DFT results

r2SCAN+rVV10 run on tetragonal Fr2TaI6 (I4/mmm, no. 139) finished: net moment = 1.00 μB/formula unit
r2SCAN+U run on rhombohedral Ra4NiRe2O12 (R-3m, no. 166) finished: magnetic moment = 2.00 μB per formula unit
DFT (PBE) run on LiCoGe (P4/nmm) finished: net moment = 0.00 μB/formula unit
r2SCAN+rVV10 run on HfZr3O8 (P1) finished: net moment per formula unit = 0.00 μB